Calculated properties

[r2SCAN meta-GGA] MgLa2FeO6 in R-3 (remark: another spin order may be lower): M_tot = 4.0 μB per formula unit
[r2SCAN meta-GGA] ScCoSi in No. 189 (remark: the magnetic order is undecided): M_tot = 0.00 μB per formula unit
[r2SCAN meta-GGA] La2RuAlO6 in No. 148 (remark: other calculations of this phase find no net moment): M_tot = 1.0 μB per formula unit
[r2SCAN meta-GGA] Cu10Mn3S8 in No. 9 (remark: the magnetic order is undecided): M_tot = 0.00 μB per formula unit
[DFT-LDA] Co2AlRu3Cu2 in No. 107 (remark: another spin order may be lower): M_tot = 2.46 μB per formula unit
[r²SCAN+rVV10] WGa31Sb8As24 in No. 8: M_tot = 3.00 μB per formula unit
[HSE06+D3(BJ)] V2Pt3S3Se7 in No. 8 (remark: another spin order may be lower): M_tot = 2.00 μB per formula unit
[r2SCAN meta-GGA] Pt5InBi in No. 123: M_tot = 0.00 μB per formula unit